perturbation theory (r2SCAN) predicts that α-GeSe in #62 (temperature: 300, bands: hse06, carriers: holes, doping: 19) has an electronic contribution to the dielectric constant as entered in AMSET of 12.1.
perturbation theory (r2SCAN) gives monoclinic Ga2Ag2TeSe3 in #5 (temperature: 600, bands: hse06, carriers: holes, doping: 19) an electronic contribution to the dielectric constant as entered in AMSET of 8.3.